First-principles data

r²SCAN predicts that InAs(001) covered by W5Si3 has a specific interfacial energy of 1.50 J m-2.
r²SCAN gives monoclinic PbYbF6 (space group C2/m) a formation energy relative to the convex hull of 128 meV per atom, a crystal binding energy relative to isolated atoms of 4.35 eV/atom, a crystal density of 5.25 g cm⁻³ and an energy of formation including the spin-orbit interaction of -3.061 eV/atom.
r²SCAN predicts that Heusler Ni2ZrIn has a ⟨q_Bader⟩(Ni) of -0.77 e, a ⟨q_Bader⟩(Zr) of 1.52 e and a ⟨q_Bader⟩(In) of 0.02 e.
PBEsol gives ZrTi2GeO8 (space group Cmmm) a lowest optical phonon frequency at Γ (imaginary shown as negative) of -52.72 cm-1.
r²SCAN+U gives tetragonal Zn2MnO4 (space group P4322) (at 300 K) a κL ∥ a (within one 100 nm grain) of 4.8 W/m-K, a lattice contribution to the thermal conductivity along b within one grain of size 100 nm of 4.8 W/m-K and a c-axis lattice thermal conductivity of a single 100 nm grain of 5.1 W/m-K.
r²SCAN predicts that cubic Yb4Os7Ge6 (space group Im-3m) has an incompressibility of 178 GPa.
r²SCAN+U gives BaMn4O8 (space group I4/m) a 5d-projected local density of states at the Fermi level per eV per barium atom of 0.022, a 3d-projected local density of states at the Fermi level per eV per manganese atom of 0.26 and a 2p-projected local density of states at the Fermi level per eV per oxygen atom of 0.13.
vdW-DF-C09 predicts that rhombohedral Al2NP (space group R3m) has an incompressibility of 109 GPa.
MGGAC predicts that cubic V3AuN (space group Pm-3m) has a density of states within about 0.4 eV of the Fermi energy of 0.860 states/eV per atom.
r²SCAN gives orthorhombic BaCu2Zn3 (space group Cmcm) an interband ε2 at 3 eV of 9.1 and an interband ε2 at 5 eV of 4.1.
r²SCAN with spin–orbit coupling predicts that RbLi2InCl6 (space group R-3) has a bandgap (r2SCAN, SOC included) of 4.66 eV.
r²SCAN gives V5Mn4Rh (space group P4/mmm) a logarithmic volume derivative of the magnetic moment of 1.86 and a modulus of hydrostatic compression of 108 GPa.